First-principles data

Ni9FeZr2 [P4/mmm] by MACE-MPA-0 (machine-learned potential) → unit-cell volume (Z = 1) 151.4 Å³
InSc3Li4Te8 [C2/m] by PET-OMAD-S (machine-learned potential) → unit-cell volume (Z = 2) 803.4 Å³